Calculated properties

CaAu<sub>6</sub> [C2/c, no. 15]
functional: r2SCAN
total magnetic moment: 0.00 μB/formula unit